At the r²SCAN+rVV10 level, Ba₂PdBi₃ (space group Pmm2, orthorhombic) shows an electrons per atom (filled shells, Bi 6p) of 3.9 and a band centre from the Fermi level (filled shells, Bi 6p) of -2.15 eV.
According to hybrid DFT (HSE06), BaSr₂AlO₄F (space group I4/mcm, tetragonal) ((110) in-plane biaxial strain of -0.8%) has a theoretical band gap of 6.2 eV.
According to r²SCANh, ZnAlON (space group Pna2₁, orthorhombic) has an electronic permittivity of 4.00, a lowest optical vibration at Γ of 116 cm⁻¹ and a highest vibration at Γ, with the longitudinal shift of 902 cm⁻¹.
At the r²SCAN+rVV10 shifted to the HSE06 gap level, SrCu₂Te₂ (space group P3̄m1, trigonal) shows a refractive index at long wavelengths of 2.87, an electronic permittivity of 8.26, a refractive index at 589 nm of 3.28, a birefringence at long wavelengths of 0.007, a birefringence at 589 nm of 0.011 and an onset of direct absorption at 1 per μm of 2.31 eV.
According to PBE0, BaZnF4 (space group Cmc21) has an isotropic shear modulus of 25.8 GPa, an isotropic Young's modulus of 67.8 GPa, an isotropic Poisson's ratio of 0.315, an elastic constant C11 of 132 GPa, an elastic constant C12 of 42.7 GPa and an elastic constant C13 of 66.1 GPa.
According to DFT (r2SCAN), Sr2B5O9(OH) (space group P21/c) has a field gradient Vzz (H) of 4.46 ×10²¹ V/m², a field gradient's asymmetry (H) of 0.05, a quadrupole coupling size (H) of 0.308 MHz and a highest NQR line (H) of 0.235 MHz.
According to DFT (r2SCAN), Mg3CdS4 (space group P-43m) has a volume of 23 Å³ per atom.
According to r²SCAN+U, CrHfSnO₆ (space group P3̄1c, trigonal) has an electrons per atom (filled shells, Cr 3d) of 3.9, a band centre from the valence band top (filled shells, Cr 3d) of -3.13 eV, an electrons per atom (filled shells, Hf 5d) of 1.7, a band centre from the valence band top (filled shells, Hf 5d) of -3.81 eV, an electrons per atom (filled shells, Sn 5s) of 0.6 and a band centre from the valence band top (filled shells, Sn 5s) of -7.16 eV.
At the hybrid DFT (HSE06) level, Ag₂HfS₂Se (space group C2/m, monoclinic) shows a mean distance from Se to its 6 nearest neighbours of 2.876 Å.
According to r²SCAN+U, CoO₂ (space group Pa3̄, cubic) has a shear modulus of 79 GPa and a Young's modulus of 204 GPa.
At the DFT (r2SCAN) level, Ti₂Mn₂RhIrGa₂ (space group P4̄m2, tetragonal) shows a field gradient Vzz (Ga) of -1.58 ×10²¹ V/m², a field gradient's asymmetry (Ga) of 0.17, a quadrupole coupling size (Ga) of 6.54 MHz and a highest NQR line (Ga) of 3.29 MHz.
According to DFT (r2SCAN), Zr3Ti4 (space group P63/m) has a states at the Fermi level per eV per atom of its element (Zr 4d) of 0.85 and a states at the Fermi level per eV per atom of its element (Ti 3d) of 1.11.
At the DFT (r2SCAN) level, K3MnN3 (space group C2/m) shows a distance to the next valence band of 0.35 eV.
According to hybrid DFT (HSE06), P-4m2 AlInP2(112) [zincblende (110)] on P-4m2 Si3Ge(112) [diamond structure (110)] (remark: not checked against measurements) has a valence offset (film less substrate) of -0.73 eV and a conduction offset (film less substrate) of 0.61 eV.
At the HSE06 with spin–orbit coupling level, hole transport in RbNaTiO₃ (space group C2/c, monoclinic) shows a highest power factor over relaxation time (300 K) of 22 ×10¹⁰ W/(m K² s), a highest power factor over relaxation time (600 K) of 43 ×10¹⁰ W/(m K² s) and a highest power factor over relaxation time (900 K) of 53 ×10¹⁰ W/(m K² s).
According to r²SCAN+U, CoP₂O₇ (space group P1̄, triclinic) has a mean Bader basin volume (P) of 2.8 Å³.